DFT results

| Compound | Space group | Theory | Result | experiment |
|---|---|---|---|---|
| Zr3Pd4Cu2 | C2/m | r2SCAN meta-GGA | bulk modulus 153 GPa | - |
| Hf2Se3S | P-3m1 | r²SCAN+rVV10 | vibrational free energy (50 K) 29 meV/atom; vibrational free energy (100 K) 24 meV/atom; vibrational free energy (200 K) 3 meV/atom; vibrational free energy (298 K) -29 meV/atom; vibrational free energy (600 K) -170 meV/atom; vibrational free energy (1000 K) -417 meV/atom | - |
| 4H-silicon carbide | - | r2SCAN meta-GGA | elastic constant (C11) 526 GPa; elastic constant (C12) 109 GPa; elastic constant (C13) 51.1 GPa; elastic constant (C33) 575 GPa; elastic constant (C44) 172 GPa | C11 502 GPa (hexagonal (4H, 6H), single crystal, one value given for both 4H and 6H), C12 95 GPa (hexagonal (4H, 6H), single crystal, one value given for both 4H and 6H), C13 52 GPa (4H, 300 K), C33 547 GPa (4H, single crystal, Brillouin scattering), C44 163 GPa (4H, 300 K) |
| monoclinic Au6GaSb2 | C2/m | r2SCAN meta-GGA | quadrupole coupling size (Sb) 145 MHz; highest NQR line (Sb) 43.5 MHz | - |